First-principles data

crystal & space group & method & result \\
\hline
Cu$_2$SrO$_2$ & I4$_1$/amd & r2SCAN & conventional cell volume (Z = 4) 292.0 Å³ \\
ZrHf$_3$N$_4$ & Pm$\bar{3}$m & PBE & unit-cell volume 94.65 Å³; number of formula units Z 1 \\
CdI2-type SiS$_2$ & - & PET-OMat-S+D3(BJ) (machine-learned potential) & cell volume (Z = 1) 53.86 Å³ \\
Zn$_6$Au$_8$TiHf & Cmmm & r2SCAN & unit cell volume 521.1 Å³; number of atoms in the cell 32 \\